Simulation summary

According to r2SCAN, Al1 Ca8 (I4/mmm) has an Al 3p electron count per atom (filled states) of 3.7 and an occupied Al 3p band centre relative to EF of -1.04 eV. At the PBEsol level, Cu1 Pt1 Sc3 (P2/m) ((1,1) superlattice) shows a θD from the mean sound velocity of 295.3 K. At the r2SCAN with HSE06 band edges level, an O vacancy in Mg1 O6 Sr2 W1 (I4/m) (Wyckoff position 8h (0.22, 0.29, 0)) (remark: further charges may be stable) shows a zero-phonon line energy E_ZPL for capture of a hole by the defect with charge +1 of 3.46 eV, a structural relaxation energy after a defect of charge +1 captures a hole of 1.28 eV, a mean phonon energy ħω for hole capture at q = +1 of 56 meV, a lower bound on the Huang–Rhys factor S for hole capture in charge state +1 of 22.9, a classical hole capture barrier from the configuration coordinate diagram (initial charge +1) of 0.93 eV and a PL band maximum ħω_max for radiative capture of a VBM hole in charge state +1 of 2.18 eV. According to HSE06, Mn2 Rh3 Sb1 (P3̄m1) ((0001) in-plane biaxial strain of +3%) has a theoretical band gap of 0.00 eV. At the PBEsol level, Fe2PtNi9 (P4/mmm) shows an a-axis lattice constant of 3.532 Å, a lattice parameter c of 10.55 Å, a density of 10.54 g/cc and a nearest-neighbor distance averaged over all atoms of 2.457 Å. At the r2SCAN level, O7 Pt2 Tl2 (Fd3̄m) shows a Vzz(Tl) of -20.9 ×10²¹ V/m² and a quadrupole asymmetry parameter for thallium of 0.00. According to r2SCAN, Cr1 Fe4 Mn2 (P1) has a magnetization M of 1.93 μB per atom. According to r2SCAN+U, Ba2 Bi2 Cu1 F14 Mg1 (C2/c) has a volume per atom of 15.1 A^3/atom. At the r2SCAN+rVV10 shifted to the HSE06 gap level, CsScGeS3 (P21/m) shows a long-wavelength refractive index of 2.54, an optical dielectric constant of 6.43, a n(589 nm) of 2.91, a birefringence Δn at long wavelengths of 0.421, a refractive-index anisotropy at 589 nm of 0.862 and a direct absorption edge (α = 1 μm⁻¹) of 1.87 eV. At the r2SCAN level, Al1 Li1 Se4 Zn2 (I4̄) (remark: without LO-TO splitting) shows a highest Γ-point phonon frequency of 384 1/cm. At the r2SCAN level, Sc2RuGa8 (P4/mmm) shows a plasma frequency ωp of 4.63 eV, a root-mean-square Fermi velocity of 6.89 ×10⁵ m/s, a resistivity–mean free path product (ρλ) of 16.8 ×10⁻¹⁶ Ω m², a lowest free-carrier plasma energy of 4.16 eV, a Drude plasma energy (maximum over directions) of 4.84 eV and a ρλ along the most favorable axis of 15.4 ×10⁻¹⁶ Ω m². At the r2SCAN level, Al2 Cu1 Pt1 Y1 (I4mm) shows a theoretical band gap of 0.00 eV. At the r2SCAN level, As1 O4 Zr1 (Cm) shows a static dielectric constant ε0 of 11.6. According to r2SCAN, Ca1 Pd9 Sr2 (R3̄m) has a colour parameter L* of 80, a colour parameter a* of -1, a b* of 6 and a C*ab of 6. At the PBEsol level, In2 N5 Sc2 Y1 (R3m) (remark: without LO-TO splitting) shows a highest Γ-point phonon frequency of 600 1/cm. Experimentally, FeNi3 (Pm-3m) has a C44 of 124 GPa (298 K). At the PBEsol level, L12 FeNi₃ shows an elastic stiffness coefficient c33 of 317 GPa, an elastic stiffness coefficient c44 of 150 GPa and an elastic stiffness coefficient c66 of 150 GPa.